DFT results

1. monoclinic HgZnSSe [Cm]: Stillinger-Weber (force field) volume of the conventional unit cell 381.3 Å³, number of formula units Z 4
2. monoclinic Cs2Na3LiAs2 [Pm]: DFT-PBEsol volume of the conventional unit cell 251.0 Å³, number of formula units Z 1
3. hexagonal Mg2Ge [P-62m]: MACE-MPA-0 (machine-learned potential) volume of the conventional unit cell (9 atoms) 180.1 Å³
4. CaBiSbO6 [P312]: DFT-r2SCAN volume of the conventional unit cell (Z = 1) 127.0 Å³
5. tetragonal CsKCa2Sb2 [P4mm]: DFT (LDA) volume of the conventional unit cell 229.4 Å³, number of formula units Z 1
6. orthorhombic Cs3RbNi2O4 [Amm2]: BEEF-vdW volume of the conventional unit cell 550.0 Å³, number of formula units Z 2
7. tetragonal InGa5Al2N8 [I-4m2]: DFT-PBEsol volume of the conventional unit cell 371.8 Å³, number of formula units Z 2
8. cubic CaLaAu2 [Fm-3m]: SevenNet-0 (machine-learned potential) volume of the conventional unit cell 413.0 Å³, number of formula units Z 4, volume per atom 25.82 Å³
9. cubic Ra2LaMoO6 [Fm-3m]: r2SCAN-L volume of the conventional unit cell 658.4 Å³, number of atoms in the cell 40
10. Cu4Cd2HfSnS8 [Amm2]: DFT-HSE06 volume of the conventional unit cell (32 atoms) 687.4 Å³
11. rhombohedral MgHgZn3S5 [R3m]: DFT-PBEsol volume of the conventional unit cell (hexagonal axes, 30 atoms) 629.9 Å³
12. monoclinic NaBO2 [C2/c]: rVV10 volume of the conventional unit cell (Z = 4) 172.3 Å³, volume per atom 10.77 Å³
13. orthorhombic ZrPt2Al4 [Pnma]: DFT-r2SCAN volume of the conventional unit cell 462.8 Å³, number of formula units Z 4
14. orthorhombic InB4P5 [Imm2]: OFR2 volume of the conventional unit cell 276.8 Å³, number of formula units Z 2
15. tetragonal AgLiCdSiS4 [I-4]: DFT-HSE06 volume of the conventional unit cell (16 atoms) 343.6 Å³
16. monoclinic Sn3S4 [P2_1]: r2SCAN+rVV10 volume of the conventional unit cell 388.4 Å³, number of atoms in the cell 14